Simulation summary

| formula | symmetry | case | theory | energy of formation for net charge +2 with the electron chemical potential at the VBM [eV] |
|---|---|---|---|---|
| GaInN2 | I-42d, #122 | antisite N on the Ga sublattice, in equilibrium with the phases into which the crystal would decompose | r2SCAN with HSE06 band edges | 4.30 |